Computed values

SnGe in Pmma by PET-OMAD-S (machine-learned potential) => cell volume V 114.2 Å³, number of formula units Z 2
La₃MgAlO₇ in P6₃ by r2SCAN+U => cell volume V 334.3 Å³, number of formula units Z 2
MoW₃O₁₂ in Pm by optB86b-vdW => cell volume V 226.3 Å³, number of formula units Z 1
Si3ON3H in Cc by r2SCAN meta-GGA => cell volume V 394.9 Å³, number of formula units Z 4
ScIrTe in F4̄3m by r2SCAN+rVV10 => cell volume V (Z = 4) 247.8 Å³
FrOsF₆ in R3̄ by r2SCAN+rVV10 => cell volume V (hexagonal axes, 24 atoms) 423.1 Å³
Ta₄CoAl in P4/mcc by EAM (force field) => cell volume V 200.9 Å³, number of formula units Z 2
AgVBr₆ in R3̄ by r2SCAN+rVV10 => cell volume V (hexagonal axes, 24 atoms) 624.0 Å³, volume per atom 26.00 Å³
VAsO₄ in I4₁md by r2SCAN+rVV10 => cell volume V 232.6 Å³, number of atoms in the cell 24
orthorhombic lanthanum ferrite in Pnma by r2SCAN0 => cell volume V (20 atoms) 239.8 Å³
Cu2VO5 in P21/c by r2SCAN+U+rVV10 => cell volume V (Z = 4) 400.0 Å³, volume per atom 12.50 Å³
Au₂GaSn₂Bi in P4̄m2 by PET-OMat-S (machine-learned potential) => cell volume V 153.5 Å³, number of atoms in the cell 6
chalcopyrite lithium gallium telluride by PET-OMAD-S (machine-learned potential) => cell volume V 468.8 Å³, number of atoms in the cell 16
TiAl (titanium aluminide) in Cm by DFT (PBEsol) => cell volume V 191.4 Å³, number of atoms in the cell 12, volume per atom 15.95 Å³
SnCd₃S₄ in Pm by HSE06 hybrid DFT => cell volume V (8 atoms) 212.5 Å³
Y₅Se₅S₂ in C2/m by r2SCAN+rVV10 => cell volume V 593.8 Å³, number of formula units Z 2
Li2CuP in P63/mmc by r2SCAN meta-GGA => cell volume V (8 atoms) 107.3 Å³
L12 ScPt₃ by DFT-LDA => cell volume V 60.75 Å³, number of formula units Z 1
MgCuGa in Amm2 by r2SCAN meta-GGA => cell volume V 370.8 Å³, number of formula units Z 8
BaZn₂SiGe in Imm2 by DFT-LDA => cell volume V (10 atoms) 198.2 Å³, volume per atom 19.82 Å³
Cd₄AsSe₂I in Aem2 by DFT (PBEsol) => cell volume V 965.0 Å³, number of atoms in the cell 32, volume per atom 30.16 Å³
Ba₂H₂AtCl in P4mm by DFT (PBEsol) => cell volume V (6 atoms) 161.7 Å³
Si₆H₁₈F₂N₂Pd in C2/m by r2SCAN+rVV10 => cell volume V (Z = 2) 662.5 Å³
InGa₄BP₆ in Cm by r2SCAN meta-GGA => cell volume V (24 atoms) 471.1 Å³